The Vac_Zr–Ti_Zr complex in monoclinic ZrO2 was studied in HSE06 hybrid DFT (remark: some electrons of Ti_Zr–v_Zr(-5) may be the host's own; Ti_Zr–v_Zr(-5) may not be converged; Ti_Zr–v_Zr can rearrange into a lower defect; v_Zr can rearrange into a lower defect), where its binding energy (positive means attraction) for Fermi energy at the conduction band edge equals -0.56 eV.